First-principles data

Within r2SCAN shifted to the HSE06 gap, Nd4Zr3O12 (space group P-1) (remark: 4f levels left out) is found to have a threshold energy for direct absorption of 1 per micrometer of 5.77 eV, a calculated energy difference ΔE (absorption onset minus band gap) of 0.12 eV, a threshold energy for direct absorption of 10 per micrometer of 6.17 eV, a direct absorption coefficient at 589 nm of 0.00 per μm and an ideal solar cell efficiency for a 0.5 μm thick absorber with direct absorption only of 0.0 %.
C24H24N2O2 (space group P-1) was studied in r2SCAN+rVV10 shifted to the HSE06 gap, where its threshold energy for direct absorption of 1 per micrometer equals 4.36 eV, its calculated energy difference ΔE (absorption onset minus band gap) equals 0.08 eV, its threshold energy for direct absorption of 10 per micrometer equals 4.41 eV, its direct absorption coefficient at 589 nm equals 0.00 per μm and its ideal solar cell efficiency for a 0.5 μm thick absorber with direct absorption only equals 0.0 %.
monoclinic C3H6CdO6 (space group #15) was studied in r2SCAN+rVV10 shifted to the HSE06 gap, where its threshold energy for direct absorption of 1 per micrometer equals 6.22 eV, its calculated energy difference ΔE (absorption onset minus band gap) equals 0.19 eV, its threshold energy for direct absorption of 10 per micrometer equals 6.81 eV, its direct absorption coefficient at 589 nm equals 0.00 per μm and its ideal solar cell efficiency for a 0.5 μm thick absorber with direct absorption only equals 0.0 %.
Within r2SCAN+rVV10 shifted to the HSE06 gap, tetragonal Li2RbSeCl (space group #107) is found to have a threshold energy for direct absorption of 1 per micrometer of 4.10 eV, a calculated energy difference ΔE (absorption onset minus band gap) of 0.20 eV, a threshold energy for direct absorption of 10 per micrometer of 5.48 eV, a direct absorption coefficient at 589 nm of 0.00 per μm and an ideal solar cell efficiency for a 0.5 μm thick absorber with direct absorption only of 0.0 %.
Within r2SCAN+rVV10 shifted to the HSE06 gap, orthorhombic Ac2LiCsS4 (space group #63) is found to have a threshold energy for direct absorption of 1 per micrometer of 3.57 eV, a calculated energy difference ΔE (absorption onset minus band gap) of 0.51 eV, a threshold energy for direct absorption of 10 per micrometer of 4.25 eV, a direct absorption coefficient at 589 nm of 0.00 per μm and an ideal solar cell efficiency for a 0.5 μm thick absorber with direct absorption only of 1.1 %.
Within r2SCAN shifted to the HSE06 gap, Ca2GaNbO6 (space group P21/c) is found to have a threshold energy for direct absorption of 1 per micrometer of 5.52 eV, a calculated energy difference ΔE (absorption onset minus band gap) of 0.16 eV, a threshold energy for direct absorption of 10 per micrometer of 5.59 eV, a direct absorption coefficient at 589 nm of 0.00 per μm and an ideal solar cell efficiency for a 0.5 μm thick absorber with direct absorption only of 0.0 %.
rhombohedral AlScY2S6 (space group #146) was studied in r2SCAN shifted to the HSE06 gap, where its threshold energy for direct absorption of 1 per micrometer equals 3.22 eV, its calculated energy difference ΔE (absorption onset minus band gap) equals 0.34 eV, its threshold energy for direct absorption of 10 per micrometer equals 3.44 eV, its direct absorption coefficient at 589 nm equals 0.00 per μm and its ideal solar cell efficiency for a 0.5 μm thick absorber with direct absorption only equals 2.4 %.
triclinic C9H10ClN3O (space group #2) was studied in r2SCAN+rVV10 shifted to the HSE06 gap, where its threshold energy for direct absorption of 1 per micrometer equals 4.93 eV, its calculated energy difference ΔE (absorption onset minus band gap) equals 0.62 eV, its threshold energy for direct absorption of 10 per micrometer equals 5.19 eV, its direct absorption coefficient at 589 nm equals 0.00 per μm and its ideal solar cell efficiency for a 0.5 μm thick absorber with direct absorption only equals 0.0 %.